{"formula": "tetragonal Pt₅AgP", "sg": "P4/mmm", "xc": "OFR2", "unit cell volume [Å³]": 107.4, "number of formula units Z": 1}
{"formula": "Sc2TiO5", "sg": "C2/c", "xc": "r2SCAN", "unit cell volume [Å³]": 366.4, "number of atoms in the cell": 32}